Computed values

- δ′-NbN [P63/mmc]: r2SCAN e-ph-limited resistivity at room temperature, minimised over current direction 15.35 μΩ·cm